{"compound": "perovskite caesium cadmium fluoride", "method": "DFT (r2SCAN)", "cell volume V (Z = 1) [Å³]": 90.37}
{"compound": "δ-AuSn", "space_group": "P6₃/mmc, #194", "method": "DFT (r2SCAN)", "cell volume V (Z = 2) [Å³]": 91.83}
{"compound": "tin(IV) oxide", "space_group": "P4₂/nmc, #137", "method": "r²SCAN+rVV10", "cell volume V (6 atoms) [Å³]": 67.97, "volume per atom [Å³]": 11.33}
{"compound": "trigonal V₆C₅", "method": "DFT (r2SCAN)", "cell volume V (Z = 3) [Å³]": 320.1}
{"compound": "LiCa3YMg3SeS7", "space_group": "R3m", "method": "DFT (r2SCAN)", "cell volume V (hexagonal axes, 48 atoms) [Å³]": 990.7, "volume per atom [Å³]": 20.64}
{"compound": "C3 Hf2 Ti1", "space_group": "P-3m1, #164", "method": "DFT (PBE)", "cell volume V [Å³]": 70.71, "number of atoms in the cell": 6, "volume per atom [Å³]": 11.78}
{"compound": "Si2CGe", "space_group": "P3m1", "method": "rev-vdW-DF2", "cell volume V (8 atoms) [Å³]": 127.0, "volume per atom [Å³]": 15.87}
{"compound": "NaLiNb2Te4", "space_group": "P-3m1", "method": "mBEEF", "cell volume V [Å³]": 187.9, "number of formula units Z": 1, "volume per atom [Å³]": 23.49}
{"compound": "S2 Se4 Sn3", "space_group": "Cm, #8", "method": "rVV10", "cell volume V [Å³]": 466.2, "number of formula units Z": 2}
{"compound": "B8 Hf3", "space_group": "Fmmm, #69", "method": "DFT (r2SCAN)", "cell volume V (44 atoms) [Å³]": 462.0}
{"compound": "Lu2 O4 Ra1", "space_group": "Fd-3m, #227", "method": "r²SCAN+rVV10", "cell volume V (56 atoms) [Å³]": 955.4}
{"compound": "MnFe", "space_group": "Cmcm", "method": "MACE-MPA-0 (machine-learned potential)", "cell volume V [Å³]": 168.1, "number of atoms in the cell": 16, "volume per atom [Å³]": 10.51}
{"compound": "Ba4Rh2AgAuN2", "space_group": "I4/mmm", "method": "mBEEF", "cell volume V [Å³]": 508.0, "number of formula units Z": 2}
{"compound": "Eu1 Ga1 Rh1", "space_group": "P4/nmm, #129", "method": "DFT (r2SCAN)", "cell volume V [Å³]": 131.8, "number of atoms in the cell": 6}
{"compound": "3R-copper(I) gallium oxide", "method": "DFT (r2SCAN)", "cell volume V (hexagonal axes, Z = 3) [Å³]": 130.7}
{"compound": "Cr3 Cs2 O12 Sn1", "space_group": "R32, #155", "method": "DFT (r2SCAN)", "cell volume V (hexagonal axes) [Å³]": 908.8, "number of atoms in the cell": 54}
{"compound": "PbSn2Se2S", "space_group": "Fmm2", "method": "r²SCAN+rVV10", "cell volume V [Å³]": 640.3, "number of formula units Z": 4}
{"compound": "CaMg3Nb5", "space_group": "P4mm", "method": "DFT (r2SCAN)", "cell volume V (Z = 8) [Å³]": 1572, "volume per atom [Å³]": 21.84}
{"compound": "Fe2 Mg1 Sc3", "space_group": "P4/mmm, #123", "method": "PET-OMat-S (machine-learned potential)", "cell volume V [Å³]": 108.4, "number of atoms in the cell": 6}
{"compound": "CoNi2Cu", "space_group": "P-6m2", "method": "PET-OMat-S (machine-learned potential)", "cell volume V (Z = 1) [Å³]": 44.15}
{"compound": "B1 C1 Zr2", "space_group": "P-3m1, #164", "method": "DFT (PBEsol)", "cell volume V (4 atoms) [Å³]": 53.81, "volume per atom [Å³]": 13.45}
{"compound": "Cd1 Hg3 Se2 Te2", "space_group": "Cmm2, #35", "method": "hybrid DFT (HSE06)", "cell volume V (16 atoms) [Å³]": 515.8}
{"compound": "Ca1 Se2 Yb1", "space_group": "R-3m, #166", "method": "hybrid DFT (HSE06)", "cell volume V (hexagonal axes) [Å³]": 316.3, "number of atoms in the cell": 12, "volume per atom [Å³]": 26.36}
{"compound": "Li4 Na5 S12 Ta3", "space_group": "P2/c, #13", "method": "hybrid DFT (HSE06)", "cell volume V [Å³]": 921.6, "number of formula units Z": 2}
{"compound": "plumbous iodide", "space_group": "Fd-3m, #227", "method": "r²SCAN+rVV10", "cell volume V (Z = 16) [Å³]": 2063, "volume per atom [Å³]": 42.98}
{"compound": "GaB3P4", "space_group": "P-43m", "method": "DFT (PBEsol)", "cell volume V [Å³]": 108.0, "number of atoms in the cell": 8, "volume per atom [Å³]": 13.50}
{"compound": "B4 Co4 Mn1 Ni3", "space_group": "Amm2, #38", "method": "hybrid DFT (HSE06)", "cell volume V [Å³]": 215.7, "number of formula units Z": 2}
{"compound": "Pb1 S3 Sr2", "space_group": "P-3m1, #164", "method": "r²SCAN+rVV10", "cell volume V (Z = 1) [Å³]": 161.9}
{"compound": "Nd2 O9 Si3", "space_group": "P6₃/mcm, #193", "method": "DFT (r2SCAN)", "cell volume V (28 atoms) [Å³]": 401.8}
{"compound": "Ga5 In1 P6", "space_group": "R3, #146", "method": "DFT (PBEsol)", "cell volume V (hexagonal axes, Z = 3) [Å³]": 752.0, "volume per atom [Å³]": 20.89}
{"compound": "Al1 Ga1 In1 Sb3", "space_group": "Imm2, #44", "method": "r²SCAN+rVV10", "cell volume V [Å³]": 368.0, "number of formula units Z": 2}
{"compound": "Cd2Si2BiAs3", "space_group": "C2", "method": "DFT (PBEsol)", "cell volume V [Å³]": 411.1, "number of formula units Z": 2}